DFT results

## Ce2CoRu (Pmmn)
r2SCAN meta-GGA results
DOS at E_F: 0.92 per eV per atom

## Ti5Ga2Sn (I4/mcm, No. 140)
r2SCAN meta-GGA results
DOS at E_F: 0.66 per eV per atom

## CoZr6N4 (Cmcm)
r2SCAN meta-GGA results
DOS at E_F: 0.40 per eV per atom

## GdIr4B4 (P42/n)
r2SCAN meta-GGA results
DOS at E_F: 0.23 per eV per atom

## Ti4Al3 (P6/mmm, No. 191)
r2SCAN meta-GGA results
DOS at E_F: 0.51 per eV per atom

## CoSn3 (I41/acd)
r2SCAN meta-GGA results
DOS at E_F: 0.31 per eV per atom

## YPd4Al8 (I4/mmm, No. 139)
r2SCAN meta-GGA results
DOS at E_F: 0.25 per eV per atom

## Mn3As2 (Cmc21, No. 36)
r2SCAN meta-GGA results
DOS at E_F: 0.22 per eV per atom

## CeCoSb2 (P4/nmm, No. 129)
r2SCAN meta-GGA results
DOS at E_F: 1.11 per eV per atom

## Cr4GaAlC2 (P-6m2)
r2SCAN meta-GGA results
DOS at E_F: 0.46 per eV per atom

## YSc4Pt5 (P4/mmm, No. 123)
r2SCAN meta-GGA results
DOS at E_F: 0.45 per eV per atom

## Y2Zn5Ga (Cmcm, No. 63)
r2SCAN meta-GGA results
DOS at E_F: 0.45 per eV per atom